First-principles data

monoclinic HfO2 (P21/c, #14), tin substituting for hafnium (Sn_Hf); r²SCAN with HSE06 band edges (remark: further charges may be stable); zero-phonon line energy E_ZPL for capture of a hole by the defect with charge -2 4.19 eV; relaxation energy E_rel (hole capture, initial charge -2) 0.98 eV; average phonon energy for hole capture in charge state -2 65 meV; lower-bound Huang-Rhys factor for capture of a hole by the defect with charge -2 15.2; classical activation barrier to radiationless hole capture at a centre of charge -2 2.62 eV; emission peak energy for radiative hole capture in charge state -2 3.21 eV
IO6PbRb (P6322, #182), at 600 K; r2SCAN; κL along a 1.7 W/(m·K); phonon thermal conductivity along b 1.7 W/(m·K); c-axis lattice thermal conductivity 0.49 W/(m·K)
Ag3Ga8 (Pm-3m, #221); r2SCAN; Fermi-level density of states 0.32 per eV per atom
Cu2MnS2SnTe2 (C2, #5); HSE06; theoretical band-gap energy 0.97 eV
GaInNa2S4 (I-42m, #121); HSE06 (remark: without LO-TO splitting); top zone-centre optical mode 344 cm-1
DyH2(111) [Fm-3m]/K2Te(111) [Fm-3m] interface; r²SCAN+rVV10; shortest interatomic distance across the interface 2.62 angstrom; interface dipole Δ 1.53 eV
ternary skutterudite Ge3Rh2Se3, selenium vacancy defect (Vac_Se), site 18f at 0.02 0.19 0.33; r²SCAN with HSE06 band edges; number of unpaired spins in charge state 0 0.00; number of unpaired spins in charge state -1 1
Al2Ba3Ge2 (Immm, #71); r2SCAN; worst-axis ρ0λ 452 ×10⁻¹⁶ Ω m²
Fr2KV3F12 (R-3); r²SCAN+U; magnitude of the spin contribution to the vanadium magnetic moment in the presence of SOC 1.51 μ_B; net spin moment with SOC 6.00 μB per formula unit
Br8CrMg3 (C2/m, #12); r²SCAN+U+rVV10; E_f -1.51 eV per atom
ScCoNiIn (F-43m); r2SCAN; In 5s PDOS per atom integrated over occupied states 1.2; barycentre of the filled part of the In 5s band referenced to the Fermi energy -6.57 eV; In 5p PDOS per atom integrated over occupied states 2.8; barycentre of the filled part of the In 5p band referenced to the Fermi energy -2.97 eV
half-Heusler ScNiSb (F-43m), holes; HSE06+SOC; Seebeck coefficient S at room temperature and doping concentration 1e+18 cm⁻³ 446 uV/K; Seebeck coefficient S at room temperature and doping concentration 1e+19 cm⁻³ 254 uV/K; Seebeck coefficient S at room temperature and doping concentration 1e+20 cm⁻³ 100 uV/K; Seebeck coefficient S at room temperature and doping concentration 1e+21 cm⁻³ 29 uV/K
AgSr (Pnma, #62); r2SCAN; average QTAIM atomic volume of Sr 23.5 Å^3; average QTAIM atomic volume of Ag 39.6 Å^3
ordered Ga0.2Al0.8Sb (Imm2, #44), free carriers (electrons); r²SCAN+SOC; largest ratio of power factor to scattering time at room temperature with a thermopower of at least 100 μV/K in magnitude 15 ×10¹⁰ W/(m K² s)
Ga0.622In0.378Sb (F-43m, #216), random-alloy phase; HSE06; theoretical band gap including spin-orbit coupling 0.35 eV; theoretical bandgap bowing coefficient b 0.50 eV
a-Sc0.6Nb0.4O1.9 on GaN; r²SCAN with hybrid band edges (remark: a learned potential made the glass; this method failed a lab check: barrier for electrons); ΔEc (Sc0.6Nb0.4O1.9 relative to GaN) 1.275 eV